Simulation summary

We ran r2SCAN on Sn4MgLi (space group #123) and found that its cell volume V (12 atoms) is 286.7 Å³. When SnCdZnMgSe4 (space group #82) is calculated with PBEsol, the conventional cell volume (16 atoms) is 449.9 Å³. When Rh4FeCa2C4 (space group #69) is calculated with PBE, the cell volume is 559.7 Å³ and the number of atoms in the cell is 44. When Rh17V36SiC18 (space group #187) is calculated with r2SCAN, the unit cell volume (Z = 1) is 817.9 Å³ and the volume per atom is 11.36 Å³. When AgIrHfSc (space group #216) is calculated with PBEsol, the unit-cell volume (Z = 4) is 284.0 Å³. When niobium monotelluride (space group #225) is calculated with LDA, the unit cell volume (8 atoms) is 174.1 Å³ and the volume per atom is 21.76 Å³. When Sn3PtS8 (space group #166) is calculated with PBEsol, the unit-cell volume (hexagonal axes) is 812.2 Å³ and the number of formula units Z is 3. When CuFeNdSi3 (space group #187) is calculated with PBE, the cell volume V (6 atoms) is 89.97 Å³. When TiSiP (space group P4/nmm) is calculated with PBEsol, the unit-cell volume (Z = 2) is 86.26 Å³. When marcasite-type OsP2 (space group Pnnm) is calculated with r2SCAN, the volume of the conventional unit cell (Z = 2) is 88.75 Å³. When AgGdGe (space group #189) is calculated with B3LYP, the unit cell volume is 200.2 Å³ and the number of formula units Z is 3. We ran HSE06 on YCoGa2 (space group Cmcm) and found that its volume of the conventional unit cell is 274.0 Å³ and its number of formula units Z is 4. We ran optB88-vdW on niobium monophosphide (space group #109) and found that its unit cell volume (8 atoms) is 130.0 Å³. We ran r2SCAN on calcium difluoride (space group #136) and found that its unit cell volume is 95.80 Å³ and its number of formula units Z is 2. We ran PW91 on cubic lead titanium oxide (space group #221) and found that its unit-cell volume (Z = 1) is 62.31 Å³. We ran PBEsol+U on Zn3CdSe3Te (space group #156) and found that its unit cell volume is 201.6 Å³ and its number of atoms in the cell is 8.